* AuCu3Ga4Y2 (P-4m2, tetragonal): r²SCAN (remark: metallic, and in good metals electrons carry most of the heat) bulk over shear modulus 2.77, longitudinal sound speed 4.41 km/s, transverse sound speed 2.18 km/s, mean sound speed 2.44 km/s, Debye temperature 281 K, minimum lattice thermal conductivity 0.73 W/(m K)
* GdHO (gadolinium hydride oxide) (F-43m, cubic): r²SCAN bulk over shear modulus 1.72, longitudinal sound speed 5.50 km/s, transverse sound speed 3.15 km/s, mean sound speed 3.50 km/s, Debye temperature 444 K, minimum lattice thermal conductivity 1.2 W/(m K)
* Ir2La2NiScSn3 (Amm2, orthorhombic): r²SCAN (remark: metallic, and in good metals electrons carry most of the heat) bulk over shear modulus 2.69, longitudinal sound speed 4.02 km/s, transverse sound speed 2.00 km/s, mean sound speed 2.25 km/s, Debye temperature 241 K, minimum lattice thermal conductivity 0.58 W/(m K)
* orthorhombic CsCaI3 (Pnma): r²SCAN+rVV10 bulk over shear modulus 2.31, longitudinal sound speed 2.62 km/s, transverse sound speed 1.37 km/s, mean sound speed 1.53 km/s, Debye temperature 129 K, minimum lattice thermal conductivity 0.24 W/(m K)
* AuNSr2 (Cmcm, orthorhombic): r²SCAN (remark: metallic, and in good metals electrons carry most of the heat) bulk over shear modulus 2.08, longitudinal sound speed 3.53 km/s, transverse sound speed 1.91 km/s, mean sound speed 2.13 km/s, Debye temperature 222 K, minimum lattice thermal conductivity 0.50 W/(m K)
* Ti8Zn2C3N3 (P-3m1): r²SCAN (remark: metallic, and in good metals electrons carry most of the heat) bulk over shear modulus 1.47, longitudinal sound speed 8.16 km/s, transverse sound speed 4.87 km/s, mean sound speed 5.39 km/s, Debye temperature 710 K, minimum lattice thermal conductivity 1.9 W/(m K)
* Ta3GeC (Cmcm): r²SCAN (remark: metallic, and in good metals electrons carry most of the heat) bulk over shear modulus 2.02, longitudinal sound speed 5.31 km/s, transverse sound speed 2.90 km/s, mean sound speed 3.23 km/s, Debye temperature 394 K, minimum lattice thermal conductivity 1.0 W/(m K)
* Bi2Cu2O4ScTe2 (I4/mmm, tetragonal): r²SCAN+rVV10 (remark: metallic, and in good metals electrons carry most of the heat) bulk over shear modulus 1.94, longitudinal sound speed 4.03 km/s, transverse sound speed 2.23 km/s, mean sound speed 2.48 km/s, Debye temperature 285 K, minimum lattice thermal conductivity 0.70 W/(m K)
* GaGePt2Sr (P4/nmm, tetragonal): r²SCAN (remark: metallic, and in good metals electrons carry most of the heat) bulk over shear modulus 5.21, longitudinal sound speed 3.59 km/s, transverse sound speed 1.40 km/s, mean sound speed 1.59 km/s, Debye temperature 175 K, minimum lattice thermal conductivity 0.49 W/(m K)
* As4HfPd4Ti2 (Pm, monoclinic): r²SCAN (remark: metallic, and in good metals electrons carry most of the heat) bulk over shear modulus 2.54, longitudinal sound speed 4.88 km/s, transverse sound speed 2.48 km/s, mean sound speed 2.78 km/s, Debye temperature 322 K, minimum lattice thermal conductivity 0.83 W/(m K)
* CuScSn2S5 (Cmc21): r²SCAN bulk over shear modulus 1.94, longitudinal sound speed 4.57 km/s, transverse sound speed 2.52 km/s, mean sound speed 2.81 km/s, Debye temperature 297 K, minimum lattice thermal conductivity 0.67 W/(m K)
* AgBi2InS5 (Cmc21): r²SCAN bulk over shear modulus 2.68, longitudinal sound speed 3.11 km/s, transverse sound speed 1.55 km/s, mean sound speed 1.74 km/s, Debye temperature 179 K, minimum lattice thermal conductivity 0.41 W/(m K)
* CaGe2RhZn (I-4m2, tetragonal): r²SCAN (remark: metallic, and in good metals electrons carry most of the heat) bulk over shear modulus 2.45, longitudinal sound speed 4.69 km/s, transverse sound speed 2.41 km/s, mean sound speed 2.70 km/s, Debye temperature 306 K, minimum lattice thermal conductivity 0.77 W/(m K)
* Gd2Ge2O7 (gadolinium digermanate) (P1, triclinic): r²SCAN bulk over shear modulus 2.54, longitudinal sound speed 5.27 km/s, transverse sound speed 2.68 km/s, mean sound speed 3.00 km/s, Debye temperature 380 K, minimum lattice thermal conductivity 1.1 W/(m K)
* Ca2ZnP2 (Cmc21): r²SCAN bulk over shear modulus 1.54, longitudinal sound speed 5.91 km/s, transverse sound speed 3.48 km/s, mean sound speed 3.86 km/s, Debye temperature 410 K, minimum lattice thermal conductivity 0.91 W/(m K)
* LiTiO(AsO4) (lithium titanyl arsenate) (Pnma, orthorhombic): r²SCAN bulk over shear modulus 1.87, longitudinal sound speed 6.77 km/s, transverse sound speed 3.78 km/s, mean sound speed 4.21 km/s, Debye temperature 555 K, minimum lattice thermal conductivity 1.6 W/(m K)